Simulation summary

| formula | space group | functional | result |
|---|---|---|---|
| NbBi2O5 | P2/c, monoclinic | r²SCAN+rVV10 | formation energy -2.01 eV per atom |
| InTi2Si | P4/mmm, tetragonal | rVV10 | formation energy -0.27 eV per atom |
| TlRbP | C2/m, monoclinic | DFT (LDA) | formation energy -0.28 eV per atom |
| Ni8Pd2Cu | P-1 | DFT-r2SCAN | field gradient Vzz (Pd) -1.36 ×10²¹ V/m²; field gradient's asymmetry (Pd) 0.58; quadrupole coupling size (Pd) 21.7 MHz; highest NQR line (Pd) 6.17 MHz; field gradient Vzz (Cu) -1.09 ×10²¹ V/m²; field gradient's asymmetry (Cu) 0.22 |